Calculated properties

Q: What does r²SCAN+D3(BJ) give for a sheet of W3MoS7Se (space group Pm) (1 layer)?
A: The cleavage energy is 0.45 J/m^2.

Task: estimate the rVV10 result for a two-dimensional structure of strontium dithionate (SrS2O6) (space group No. 146) (2L).
Answer: cleavage energy 0.13 J/m^2

Q: What does LDA give for a two-dimensional structure of Mn1 Se1 Te1 (space group No. 156) (thickness 1 layer)?
A: The cleavage energy is 0.30 J/m^2.

Q: What does rev-vdW-DF2 give for a two-dimensional structure of Pt1 S6 Sn2 (space group No. 12) (thickness 1 layer)?
A: The cleavage energy is 0.30 J/m^2.

Q: What does rVV10 give for a two-dimensional structure of Hf2 Se3 Ta1 Te3 (space group No. 8) (2L)?
A: The cleavage energy is 0.42 J/m^2.

Q: What does BEEF-vdW give for a sheet of 2H-NbTe2 (space group P63/mmc) (2 layers)?
A: The cleavage energy is 0.29 J/m^2.

Q: What does rVV10 give for a sheet of MnS2 (space group P-3m1) (2 layers)?
A: The cleavage energy is 0.46 J/m^2.

Task: estimate the r²SCAN+D3(BJ) result for a two-dimensional structure of Hf1 S2 Te2 Zr1 (space group No. 8) (thickness 1 layer).
Answer: cleavage energy 0.33 J/m^2

Task: estimate the rVV10 result for a sheet of NiTa2Se6 (space group C2/m) (2 layers).
Answer: cleavage energy 0.44 J/m^2

Task: estimate the r²SCAN+rVV10 result for a two-dimensional structure of Ga1 Ni3 Te2 (space group No. 194) (thickness 1 layer).
Answer: cleavage energy 0.45 J/m^2

Q: What does r²SCAN+D3(BJ) give for a two-dimensional structure of Ga5 In1 S2 Te4 (space group No. 8) (2L)?
A: The cleavage energy is 0.26 J/m^2.

Task: estimate the r²SCAN+rVV10 result for a sheet of RhMnSe4 (space group P2/m) (1 layer).
Answer: cleavage energy 0.47 J/m^2